crystal; space group; theory; conduction-band density-of-states effective mass [m0]; conduction band effective density of states Nc at 300 K [per cm³]; energy distance from the lowest conduction band to the next [eV]; hole effective mass [m0]; valence band DOS mass [m0]; effective valence band density of states (300 K) [per cm³]
cubic perovskite rubidium lead fluoride; Pm-3m; r2SCAN meta-GGA; 2.6; 1e+20; 0.00; 0.38; 0.37; 5.5e+18
SrYCuTeSe2; Cmcm; r2SCAN+rVV10; 0.87; 2e+19; 0.33; 0.54; 1.0; 2.6e+19